trigonal GaB₃N₃As in P3m1, #156 | DFT-r2SCAN | cell volume (Z = 1) 73.38 Å³
Th6Mn23-type Hf₆Co₂₃ | DFT-r2SCAN | volume of the unit cell (116 atoms) 1481 Å³
gray As in R3̄m, #166 | LAK (remark: it relaxed far from the starting structure) | volume of the conventional unit cell (hexagonal axes) 176.3 Å³ | number of atoms in the cell 6
tetragonal Mg₂Zr₂PdAuIn₂ in P4̄m2, #115 | SevenNet-l3i5 (machine-learned potential) | cell volume 161.4 Å³ | number of atoms in the cell 8
monoclinic SrLaVO₄ in Cc, #9 | DFT-r2SCAN | unit cell volume (Z = 4) 376.9 Å³ | volume per atom 13.46 Å³
cubic ordered Ba₀.₂₅Sr₀.₇₅Mg in Im3̄m, #229 | DFT-HSE06 | unit cell volume (16 atoms) 617.1 Å³ | volume per atom 38.57 Å³
monoclinic V₃W₆Cr₂ in C2/m, #12 | PET-OMat-S (machine-learned potential) | unit cell volume 322.6 Å³ | number of formula units Z 2 | volume per atom 14.66 Å³
monoclinic Li₃CrH₆ in C2/m, #12 | PET-OMat-S (machine-learned potential) | volume of the unit cell 166.8 Å³ | number of atoms in the cell 20 | volume per atom 8.339 Å³
monoclinic YScAlN₃ in Pm, #6 | MACE-MPA-0 (machine-learned potential) | unit cell volume (12 atoms) 141.9 Å³
tetragonal Ti₄CuGa₅ in P4/m, #83 | DFT-r2SCAN | volume of the conventional unit cell 150.7 Å³ | number of formula units Z 1
trigonal VTa in P3̄m1, #164 | DFT-r2SCAN | cell volume V 64.72 Å³ | number of formula units Z 2 | volume per atom 16.18 Å³
cubic Cu₄OS in P4̄3m, #215 | PBE+U | unit cell volume 101.4 Å³ | number of formula units Z 1